DFT results

formula	space group	theory	maximum effective transverse piezoelectric coefficient e31,f [C/m2]	largest energy harvesting figure of merit e31,f²/ε [GPa]
AgB4O6F	C2	DFT (r2SCAN)	0.19	0.81